{"compound": "TbFe2Al", "space_group": "P-3m1", "method": "DFT-r2SCAN", "unit cell volume [Å³]": 404.4, "number of atoms in the cell": 24}
{"compound": "Mg5SeTe4", "space_group": "I-4m2", "method": "SCAN", "unit-cell volume [Å³]": 638.4, "number of atoms in the cell": 20, "volume per atom [Å³]": 31.92}
{"compound": "N2RuTa", "space_group": "P-6m2", "method": "DFT-PBE", "volume of the unit cell (Z = 1) [Å³]": 43.06, "volume per atom [Å³]": 10.76}
{"compound": "Zn2SnON2", "space_group": "Cmc21", "method": "DFT-r2SCAN", "cell volume V [Å³]": 310.1, "number of formula units Z": 4}
{"compound": "Hg2O8Si3", "space_group": "P2_1/c", "method": "DFT-r2SCAN", "volume of the unit cell [Å³]": 813.8, "number of formula units Z": 4, "volume per atom [Å³]": 15.65}
{"compound": "K2CdZnP2", "space_group": "P-6m2", "method": "PET-OMat-S (machine-learned potential)", "unit cell volume (6 atoms) [Å³]": 162.9, "volume per atom [Å³]": 27.14}
{"compound": "anatase TiO2", "space_group": "I41/amd", "method": "rev-vdW-DF2", "unit cell volume (12 atoms) [Å³]": 138.4, "volume per atom [Å³]": 11.54}
{"compound": "F5Fr2Pd", "space_group": "P4/mmm", "method": "DFT-r2SCAN", "cell volume [Å³]": 185.2, "number of atoms in the cell": 8}
{"compound": "BiGaIn4P4", "space_group": "R3m", "method": "DFT-PBEsol", "conventional cell volume (hexagonal axes) [Å³]": 795.9, "number of formula units Z": 3}
{"compound": "HfLiS4U", "space_group": "Imma", "method": "DFT-r2SCAN", "conventional cell volume (Z = 4) [Å³]": 659.7}
{"compound": "AgAuCaPd", "space_group": "I-4m2", "method": "DFT-r2SCAN", "unit cell volume (Z = 2) [Å³]": 149.7}
{"compound": "2H-Se2W", "method": "DFT-HSE06", "unit cell volume [Å³]": 141.4, "number of formula units Z": 2, "volume per atom [Å³]": 23.57}
{"compound": "C4Ge2SiSn", "space_group": "I-4", "method": "PET-OMat-S (machine-learned potential)", "unit cell volume (16 atoms) [Å³]": 202.9}
{"compound": "AsBa8Bi3Se2", "space_group": "C2", "method": "HSEsol", "conventional cell volume (28 atoms) [Å³]": 1067}
{"compound": "Rb2KNaPb4Sb4", "space_group": "Cm", "method": "DFT-HSE06", "volume of the unit cell [Å³]": 925.0, "number of formula units Z": 2}
{"compound": "KO6VW", "space_group": "Cc", "method": "DFT-PBEsol", "cell volume V (Z = 4) [Å³]": 526.3, "volume per atom [Å³]": 14.62}
{"compound": "B4N3P", "space_group": "P-43m", "method": "optB88-vdW", "unit-cell volume [Å³]": 59.22, "number of atoms in the cell": 8}
{"compound": "ErNiSi2", "space_group": "Cmcm", "method": "r2SCAN+rVV10", "volume of the conventional unit cell (Z = 4) [Å³]": 250.1}
{"compound": "skutterudite FeSb3", "method": "DFT-PBE", "unit cell volume [Å³]": 774.4, "number of formula units Z": 8}
{"compound": "AuOs2Y3", "space_group": "P4/mmm", "method": "SG4", "unit cell volume (6 atoms) [Å³]": 120.7, "volume per atom [Å³]": 20.12}
{"compound": "Ga3PAsSb", "space_group": "Imm2", "method": "rev-vdW-DF2", "unit cell volume [Å³]": 297.6, "number of atoms in the cell": 12}
{"compound": "As8IrPd3", "space_group": "R-3", "method": "DFT-PBEsol", "volume of the conventional unit cell (hexagonal axes, Z = 3) [Å³]": 638.4, "volume per atom [Å³]": 17.73}
{"compound": "Cu2CdGeS3Se", "space_group": "Cm", "method": "DFT-PBEsol", "cell volume [Å³]": 321.7, "number of atoms in the cell": 16}
{"compound": "BaYTl2", "space_group": "P4/mmm", "method": "r2SCAN+rVV10", "conventional cell volume [Å³]": 126.1, "number of atoms in the cell": 4}
{"compound": "CdHIS", "space_group": "Pmn2_1", "method": "optB86b-vdW", "cell volume V [Å³]": 188.8, "number of atoms in the cell": 8, "volume per atom [Å³]": 23.60}
{"compound": "Al4Pt3RhY2", "space_group": "P-4m2", "method": "DFT-r2SCAN", "volume of the unit cell (Z = 1) [Å³]": 180.7}
{"compound": "BiSb3Ti2", "space_group": "Fmm2", "method": "GAM", "cell volume V [Å³]": 527.7, "number of atoms in the cell": 24}
{"compound": "AlO3Si", "space_group": "P-31m", "method": "PBEsol+D3(BJ)", "conventional cell volume [Å³]": 106.5, "number of atoms in the cell": 10}
{"compound": "B6N5P", "space_group": "P31m", "method": "PET-OMAD-S (machine-learned potential)", "unit cell volume [Å³]": 81.53, "number of formula units Z": 1, "volume per atom [Å³]": 6.794}
{"compound": "AlCu6Ge", "space_group": "Pmm2", "method": "DFT-r2SCAN", "cell volume [Å³]": 97.68, "number of formula units Z": 1}
{"compound": "ordered Ta0.25Nb1.75Pt", "space_group": "I4mm", "method": "r2SCAN+SOC", "volume of the unit cell [Å³]": 412.8, "number of atoms in the cell": 24, "volume per atom [Å³]": 17.20}
{"compound": "As2S2Se", "space_group": "R-3m", "method": "r2SCAN+D3(BJ)", "conventional cell volume (hexagonal axes, 15 atoms) [Å³]": 316.4}